r2SCAN gives Re$_{2}$P [No. 62] a volume of the conventional unit cell (Z = 4) of 163.7 Å³. PBE gives GeSiO$_{4}$ [No. 4] a unit cell volume of 185.6 Å³ and a number of formula units Z of 2.